DFT results

Compound  Symmetry  Functional  Result
CaLaHfB3N6  P-1  r2SCAN+rVV10  cell volume 264.2 Å³; number of atoms in the cell 24; volume per atom 11.01 Å³
bowieite (rhodium(III) sulfide)  -  r2SCAN+rVV10  cell volume V 312.2 Å³; number of formula units Z 4; volume per atom 15.61 Å³
orthorhombic thallium lead iodide  Cmcm  DFT (r2SCAN)  cell volume V (Z = 4) 844.6 Å³
monoclinic Ac2Pt2In  C2/c  DFT (r2SCAN)  unit-cell volume (20 atoms) 526.8 Å³; volume per atom 26.34 Å³